We ran HSE06 on Sr6PbFe4O10Br4Cl2 (P-4m2) (remark: without spin-orbit coupling) and found that its valence-band Nv*K* at the HSE06 level is 2.3, its hole mass mh along the lowest-mass direction with the HSE06 hybrid functional is 0.33 m_e, its smallest HSE06 direct gap between the top two valence bands near the band edge is 1.14 eV, its assured Nv*K* for holes (HSE06) is 2.3 and its assured hole density-of-states effective mass (HSE06) is 0.87 m_e.